Simulation summary

We ran r2SCAN with spin–orbit coupling on β-AuSe (space group C2/m) (remark: The undoped crystal's own electrons and holes change the coefficient by 10 μV/K or more up to 10²⁰ per cm³ at 300 K, up to 10²⁰ at 600 K and up to 10²⁰ at 900 K, and the second set's often at heavier doping and lower temperature too. Those values, of which some even have their sign reversed, hang on the overlap, and on giving electrons and holes the same relaxation time. r2SCAN can close a real gap. HSE06 gives these bands a gap of 0.15 eV) and found that its undoped carriers of each sign (300 K) is 3.7e+19 per cm³, its undoped carriers of each sign (600 K) is 7.3e+19 per cm³ and its undoped carriers of each sign (900 K) is 1.2e+20 per cm³.
When a magnesium atom occupying a lanthanum lattice site in orthorhombic La₃InO₆ (space group Cmc2₁) (on the 8b lattice site at 0.2, 0.39, 0.04) is calculated with hybrid DFT (HSE06) (remark: further charges may be stable), the transition level above valence band (+1/-1) is 1.54 eV and the transition level below conduction band (+1/-1) is 2.74 eV.
When tetragonal HfTiNbPd (space group P4mm) is calculated with DFT (r2SCAN), the field gradient Vzz (Hf) is 7.12 ×10²¹ V/m², the field gradient's asymmetry (Hf) is 0.00, the quadrupole coupling size (Hf) is 580 MHz, the highest NQR line (Hf) is 124 MHz, the field gradient Vzz (Ti) is 1.65 ×10²¹ V/m² and the field gradient's asymmetry (Ti) is 0.00.
We ran DFT (r2SCAN) on trigonal Sc₆C₂O₂N (space group P-3m1) and found that its bulk modulus is 137 GPa.
When p-type transport in B1 ZnO is calculated with r2SCAN with spin–orbit coupling, the Seebeck coefficient at 300 K (doping 1e+18 per cm³) is 787 μV/K, the Seebeck coefficient at 300 K (doping 1e+19 per cm³) is 588 μV/K, the Seebeck coefficient at 300 K (doping 1e+20 per cm³) is 391 μV/K and the Seebeck coefficient at 300 K (doping 1e+21 per cm³) is 203 μV/K.
We ran r2SCAN+rVV10 on orthorhombic La₅Au₂N₂ (space group Ima2) and found that its shear modulus is 20.5 GPa, its Young's modulus is 56.2 GPa, its Poisson ratio is 0.37, its density is 7.76 g/cm³, its hydrostatic bulk modulus is 70.8 GPa and its universal anisotropy index is 0.18.
We ran DFT (r2SCAN) on the (211) surface of Cs (space group Im-3m) (ending in half a plane of Cs over Cs) and found that its outer atoms move out from slab middle (Cs) is -0.09 Å.
When monoclinic PdSiSeS₂ (space group C2/m) is calculated with r2SCAN+rVV10, the distance to the next valence band is 0.11 eV.
We ran r2SCAN and r2SCAN+rVV10 on Cd2SeS (space group I-42d) and found that its highest polar longitudinal frequency is 290 cm-1.
When Cs4NaHg3F12 (space group Im-3m) is calculated with DFT (r2SCAN), the site moments (Hg) is 0.12 μB.
We ran r2SCAN+rVV10 on amorphous In19Ge10S71 (remark: a learned potential made the glass) and found that its density is 3.362 g/cm³, its Young's modulus is 25.588 GPa, its mean coordination is 2.973, its mean bond length is 2.403 Å and its formation energy is -0.331 eV/atom.
We ran DFT (r2SCAN) on the 119Sn Mössbauer spectrum of LiScNiSn (space group F-43m) and found that its isomer shift against CaSnO3 or SnO2 (Sn) is 1.42 mm/s and its quadrupole splitting (Sn) is 0.00 mm/s.